Calculated properties

AlGaS2Se in Cm was studied in r2SCAN, where its unit cell volume equals 229.3 Å³ and its number of atoms in the cell equals 10.